tetragonal W2B(211) deposited on monoclinic GaTe(20-1) by r2SCAN+rVV10 → minimum interfacial distance 2.78 Å, interfacial dipole shift 0.19 eV
hexagonal Co(10-10) deposited on cubic LiCl(100) by r2SCAN+rVV10 → minimum interfacial distance 2.52 Å, interfacial dipole shift 1.20 eV
cubic Ta(100) deposited on cubic GeTe(100) by r2SCAN+rVV10 → minimum interfacial distance 2.51 Å, interfacial dipole shift -0.59 eV
C2/m TaAs2(100) on P-3m1 SnSe2(0001) by r2SCAN+rVV10 → minimum interfacial distance 2.50 Å, interfacial dipole shift -0.33 eV